{"formula": "perovskite O3RuY", "case": "interstitial oxygen (O_i)", "xc": "r²SCAN", "binding energy of one added O atom [eV]": -1.42, "volume that one added O atom takes up [Å³]": 6.3, "change of the cell's net moment with one O atom added [μB]": 0.00}
{"formula": "BrOSc", "sg": "Pmmn", "xc": "r2SCAN and r2SCAN+rVV10", "electronic permittivity": 3.82, "ionic permittivity": 5.02, "refractive index": 1.96, "birefringence": 0.215, "reflectance below the gap": 0.104, "electronic polarisability [Å³ per formula unit]": 6.99}
{"formula": "NbRuTa6", "sg": "I4/mmm", "xc": "r²SCAN", "absorption of a small sphere in water (400 to 700 nm) [μm²/μm³]": 12, "absorption of a small sphere in water (700 to 1350 nm) [μm²/μm³]": 4.2}
{"formula": "ordered In0.5Ga0.5Ni", "sg": "P4/mmm", "xc": "r²SCAN", "density [g/cm³]": 9.256, "mean distance to the nearest neighbour [Å]": 2.542, "lattice constant a [Å]": 2.940, "lattice constant c [Å]": 6.266, "mean distance from the In site to its 14 nearest neighbours [Å]": 2.855}
{"formula": "AsSe3Sn", "case": "2D sheet, two layers, parallel, Se over a deeper Se", "xc": "DFT-LDA", "work function [eV]": 5.31}
{"formula": "stannite Ag2CdS4Sn", "case": "conduction electrons", "xc": "HSE06+SOC", "Seebeck coefficient at 300 K (doping 1e+18 per cm³) [μV/K]": -268, "Seebeck coefficient at 300 K (doping 1e+19 per cm³) [μV/K]": -104, "Seebeck coefficient at 300 K (doping 1e+20 per cm³) [μV/K]": -29}
{"formula": "BaCuGaPt", "sg": "R3m", "xc": "r²SCAN", "nearest neighbours (Pt–Ga) [Å]": 2.54, "nearest neighbours (Cu–Ga) [Å]": 2.57, "nearest neighbours (Ba–Cu) [Å]": 3.13}
{"formula": "BrLuS", "sg": "Pmmn", "xc": "rVV10", "energy of formation [eV per atom]": -2.16}